intermetallic ZrCoHg in P-62m | DFT-r2SCAN (remark: doubtful: the cell isn't fully relaxed) | unit cell volume 157.5 Å³ | number of atoms in the cell 9
lithium iridium bromide (Li2IrBr6) in P-31m | r2SCAN+D3(BJ) | volume of the unit cell 221.6 Å³ | number of atoms in the cell 9
Ta2Ca3O3S4 in P63 | DFT-r2SCAN | unit cell volume 447.0 Å³ | number of formula units Z 2
intermetallic Cd4Co in I4/m | DFT-r2SCAN | unit-cell volume (10 atoms) 187.4 Å³